monoclinic Ba$_{8}$PtAgAu$_{2}$ (P2/m) | r2SCAN meta-GGA | Drude plasma frequency: 1.98 eV | rms band velocity at the Fermi level: 3.02 ×10⁵ m/s | product of resistivity and mean free path: 41.8 ×10⁻¹⁶ Ω m² | ħω_p,min: 1.76 eV | Drude plasma energy (maximum over directions): 2.16 eV | resistivity × MFP along the best axis: 34.8 ×10⁻¹⁶ Ω m²
CaPd2Sn (R-3m) | r2SCAN meta-GGA | Drude plasma frequency: 6.33 eV | rms band velocity at the Fermi level: 8.49 ×10⁵ m/s | product of resistivity and mean free path: 10.9 ×10⁻¹⁶ Ω m² | ħω_p,min: 4.85 eV | Drude plasma energy (maximum over directions): 6.96 eV | resistivity × MFP along the best axis: 9.25 ×10⁻¹⁶ Ω m²